Within DFT (PBE), Hg3TeCl4 in P3 is found to have a cell volume of 341.3 Å³ and a number of formula units Z of 1. Within r2SCAN meta-GGA, Sc4Pt12Be in Im-3m is found to have a cell volume (34 atoms) of 526.7 Å³. Within r2SCAN meta-GGA, Ba2Mn3As2O2 in I4/mmm (remark: not the ground state; doubtful: it relaxed to a cell whose proportions differ from the given one's by over 8%) is found to have a volume of the unit cell of 361.4 Å³, a number of atoms in the cell of 18 and a volume per atom of 20.08 Å³. Within DFT (PBEsol), InGa3P3As in Cm is found to have a cell volume V of 351.1 Å³, a number of atoms in the cell of 16 and a volume per atom of 21.94 Å³. HgCd3Te4 in I-42m was studied in r2SCAN+rVV10, where its volume of the unit cell equals 554.1 Å³ and its number of atoms in the cell equals 16. TiSiCSn in R3m was studied in AM05, where its conventional cell volume (hexagonal axes, 12 atoms) equals 207.2 Å³. Nb2Os in P42/mnm was studied in r2SCAN meta-GGA, where its unit cell volume (30 atoms) equals 502.2 Å³. SrCuAgGe2 in I-4m2 was studied in r2SCAN meta-GGA, where its unit-cell volume (Z = 2) equals 200.3 Å³. Within DFT (PBEsol), W5Cu in Cmmm is found to have a volume of the conventional unit cell (12 atoms) of 182.8 Å³. K4ZnSb2 in R-3m was studied in DFT-LDA, where its unit cell volume (hexagonal axes, 21 atoms) equals 812.8 Å³ and its volume per atom equals 38.70 Å³. Within r2SCAN meta-GGA, Sc2Nb2Fe2SiGe3 in Cm is found to have a unit cell volume of 316.1 Å³ and a number of atoms in the cell of 20. AgF in Pm-3m was studied in SevenNet-0 (machine-learned potential), where its cell volume V (2 atoms) equals 28.14 Å³.